Cs3As2Br6Cl3 (P-3m1) / r2SCAN+rVV10 / calculated energy gap: 2.22 eV
MnCo3 (P4/mmm) / MEAM (force field) / lowest zone-centre optic mode frequency (negative when imaginary): 103.0 cm⁻¹
Ca3Zn (Cmcm) / DFT-PBEsol / density of electronic states g(E) within roughly 0.2 eV on either side of the Fermi level: 1.100 states/eV per atom
MgZrZnIn (Pmmm), (001) slab, terminated by MgZn over ZrIn and, on the other side, terminated by ZrIn over MgZn / DFT-r2SCAN / surface energy γ̄ (mean of top and bottom surfaces): 1.28 J/m² / azimuthally averaged mean surface stress (tensile > 0): 0.9 N/m